## YPt7Bi2P2 in I4/mmm
r²SCAN results
hull distance: 0.0 meV per atom
cohesive energy of the solid: 5.30 eV per atom
density of states at the Fermi level: 0.30 per eV per atom
γ<sub>bare</sub>: 8.4 mJ/(mol K²)
ρ: 13.68 g/cm³
heat of formation with spin-orbit effects included: -0.641 eV per atom

## CoFeB in #46
PBEsol+DMFT results
Sommerfeld parameter γ: 37.89 mJ/(mol K²)

## SnNi<sub>2</sub>Zr in #194, (10-10) slab, 3.7 Å film
PBEsol+DMFT results
Sommerfeld parameter γ: 6.376 mJ/(mol K²)

## AlAgMg<sub>2</sub>S<sub>4</sub> in #121
r²SCAN results
lowest q = 0 optical phonon frequency ν<sub>opt</sub> (minus sign if imaginary): 63.41 cm⁻¹
linear CTE α<sub>avg</sub> (300 K): 5.250 ppm/K
thermodynamic Grüneisen parameter γ<sub>th</sub> at 300 K: 0.617
isobaric heat capacity at 300 K: 175.12 J/(mol K)
entropy S at T = 298.15 K: 225.12 J/(mol K)

## Ti<sub>2</sub>ZrGe in #63
r²SCAN results
hull distance: 4 meV per atom
cohesive energy of the solid: 5.35 eV per atom
density of states at the Fermi level: 0.69 per eV per atom
γ<sub>bare</sub>: 6.48 mJ/(mol K²)
ρ: 5.97 g/cm³

## Pr<sub>3</sub>Cu<sub>2</sub>CmO<sub>8</sub> in #99
r²SCAN results
hull distance: 0.0 meV per atom
density of states at the Fermi level: 0.18 per eV per atom
γ<sub>bare</sub>: 0.52 ×10⁻⁴ k_B/K per atom
ρ: 7.93 g/cm³
μ<sub>net</sub> without 4f moments: 0.00 μB per formula unit

## K<sub>3</sub>PO<sub>4</sub> in #62
r²SCAN results
50 K vibrational entropy: 20.8 J/(mol K)
100 K vibrational entropy: 69.6 J/(mol K)
200 K vibrational entropy: 147.2 J/(mol K)
298 K vibrational entropy: 204.0 J/(mol K)
600 K vibrational entropy: 322.4 J/(mol K)
1000 K vibrational entropy: 417.6 J/(mol K)
experiment: standard entropy 50.6 cal/(mol K) (298 K)

## AgCu<sub>3</sub> in #47
r²SCAN results
hull distance: 86 meV per atom
cohesive energy of the solid: 3.55 eV per atom
density of states at the Fermi level: 0.27 per eV per atom
γ<sub>bare</sub>: 2.56 mJ/(mol K²)
ρ: 9.56 g/cm³

## Sc<sub>3</sub>BrCl<sub>7</sub> in #8
r²SCAN+rVV10 results
hull distance: 21 meV per atom
cohesive energy of the solid: 4.48 eV per atom
density of states at the Fermi level: 0.42 per eV per atom
γ<sub>bare</sub>: 10.9 mJ/(mol K²)
ρ: 2.77 g/cm³

## Sn<sub>3</sub>CoZr<sub>5</sub> in #193
r²SCAN results
hull distance: 1 meV per atom
cohesive energy of the solid: 5.35 eV per atom
density of states at the Fermi level: 0.73 per eV per atom
γ<sub>bare</sub>: 15.48 mJ/(mol K²)
ρ: 7.62 g/cm³
heat of formation with spin-orbit effects included: -0.577 eV per atom

## Mg3Pd4Ga in I4/mmm
r²SCAN results
hull distance: 1 meV per atom
cohesive energy of the solid: 3.76 eV per atom
density of states at the Fermi level: 0.40 per eV per atom
γ<sub>bare</sub>: 7.60 mJ/(mol K²)
ρ: 7.71 g/cm³

## Nb15OsB16 in Cmm2
r²SCAN, harmonic, at constant volume results
harmonic heat capacity at 298 K by r2SCAN: 586 J/(mol K)

## Ga<sub>2</sub>Sc<sub>2</sub>La<sub>2</sub>O in #139
r²SCAN results
hull distance: 0.0 meV per atom
cohesive energy of the solid: 4.93 eV per atom
density of states at the Fermi level: 0.33 per eV per atom
γ<sub>bare</sub>: 5.46 mJ/(mol K²)
ρ: 5.51 g/cm³

## alpha-V<sub>2</sub>C
PBEsol+DMFT at 600 K with a fixed double counting results
relative DMFT spectral weight of the magnetic ions at the poorer gap edge (taken as 0 for no gap or a gap set by a wide band): 0.00 %
electronic heat capacity coefficient by DMFT: 4.62 mJ/(mol K²)
experiment: VC0.5 (alloy, orthorhombic, Pbcn): Sommerfeld coefficient 2.27 mJ/(mol K²)

## Au<sub>2</sub>PdSr<sub>4</sub> in #8
r²SCAN results
hull distance: 27 meV per atom
cohesive energy of the solid: 3.24 eV per atom
density of states at the Fermi level: 0.56 per eV per atom
γ<sub>bare</sub>: 9.17 mJ/(mol K²)
ρ: 6.19 g/cm³
heat of formation with spin-orbit effects included: -0.648 eV per atom

## SnCu<sub>2</sub>BaSeS<sub>3</sub> in #1
r²SCAN+rVV10 results
isochoric heat capacity C<sub>V</sub> at T = 50 K: 76.0 J/(mol K)
isochoric heat capacity C<sub>V</sub> at T = 100 K: 129.6 J/(mol K)
isochoric heat capacity C<sub>V</sub> at T = 200 K: 172.8 J/(mol K)
isochoric heat capacity C<sub>V</sub> at T = 298 K: 186.4 J/(mol K)
isochoric heat capacity C<sub>V</sub> at T = 600 K: 196.0 J/(mol K)
isochoric heat capacity C<sub>V</sub> at T = 1000 K: 198.4 J/(mol K)